Crystal	Symmetry	Functional	Remark	Result
Au2Ga2Te3Se	C2	PET-OMat-S (machine-learned potential)	-	unit cell volume 476.2 Å³; number of formula units Z 2
Si7C	Cm	Tersoff (force field)	-	unit-cell volume 280.7 Å³; number of atoms in the cell 16
gold tin bismuth antimonide (Au3Sn6BiSb2)	C2/m	r²SCAN	-	unit cell volume 626.2 Å³; number of atoms in the cell 24
intermetallic CsLi2Ga2Sn2	R-3m	r²SCAN	-	volume of the conventional unit cell (hexagonal axes, 21 atoms) 552.1 Å³
intermetallic Ti5Rh4Pt	P4/mmm	PET-MAD-S 1.6 (machine-learned potential)	-	unit cell volume 149.6 Å³; number of atoms in the cell 10
SrBC2	P21/c	r2SCAN+rVV10	-	unit cell volume 217.6 Å³; number of formula units Z 4; volume per atom 13.60 Å³
colquiriite-type LiCaCoF6	-	r²SCAN	-	cell volume V 210.4 Å³; number of formula units Z 2; volume per atom 11.69 Å³
CsIrPtSiAs	Imm2	r²SCAN	-	unit cell volume (10 atoms) 242.4 Å³
francium thallium chloride (Fr5TlCl6)	C2/m	r2SCAN+rVV10	-	unit cell volume 1003 Å³; number of atoms in the cell 24; volume per atom 41.79 Å³
rubidium cadmium oxide (Rb2CdO2)	Pbcn	HSE06	-	unit cell volume 427.8 Å³; number of atoms in the cell 20
wurtzite zinc telluride	-	r2SCAN+rVV10	-	volume of the unit cell (4 atoms) 112.9 Å³
zinc-blende lithium iodide	-	PET-OMAD-S (machine-learned potential)	-	volume of the conventional unit cell 253.3 Å³; number of atoms in the cell 8
LiVNI	P-6m2	PBE+D3(BJ)	doubtful	volume of the unit cell 110.3 Å³; number of formula units Z 2
intermetallic Hf2AgNi3Al2	P-4m2	PET-OMat-S (machine-learned potential)	-	cell volume (Z = 1) 119.9 Å³
PtAg	Pmmn	EAM (force field)	-	volume of the unit cell (Z = 2) 61.98 Å³
tantalum selenide (Ta2Se5)	Cmmm	PBE	-	unit cell volume 401.9 Å³; number of atoms in the cell 14